With r2SCAN+rVV10, we obtain for SbOBr (space group C2/m, no. 12) a mean Bader charge (Sb) of 1.83 e, a mean Bader charge (O) of -1.28 e and a mean Bader charge (Br) of -0.55 e.

Calculations on SrMgGe (space group P-62m, no. 189) with r2SCAN yield a mean Bader charge (Sr) of 1.30 e, a mean Bader charge (Mg) of 1.35 e and a mean Bader charge (Ge) of -2.65 e.